PBEsol+SOC predicts that orthorhombic Mn$_{5}$Fe$_{3}$ in Cmmm, #65 has a total magnetic moment per atom of 0.00 μB/atom. DFT (r2SCAN) predicts that monoclinic Ca$_{2}$PdWO$_{6}$ in P2$_{1}$/c, #14 has a total magnetic moment per atom of 0.00 μB/atom. PBEsol+SOC predicts that tetragonal Cs$_{2}$CrClBr$_{5}$ in I4mm, #107 has a total magnetic moment per atom of 0.24 μB/atom. DFT (r2SCAN) predicts that tetragonal copper(II) niobate in P4$_{2}$/mnm, #136 has a total magnetic moment per atom of 0.11 μB/atom. DFT (r2SCAN) predicts that orthorhombic strontium trisulfide in Pmma, #51 has a total magnetic moment per atom of 0.00 μB/atom. r2SCAN+rVV10 gives monoclinic LuWO$_{4}$ in P2/c, #13 a total magnetic moment per atom of 0.00 μB/atom. r2SCAN+rVV10 gives trigonal MgTcBr$_{6}$ in P$\bar{3}$1m, #162 a total magnetic moment per atom of 0.00 μB/atom. DFT (PBEsol) predicts that B20 chromium monogermanide in P2$_{1}$3, #198 (-0.75% [111] uniaxial strain) has a total magnetic moment per atom of 0.36 μB/atom.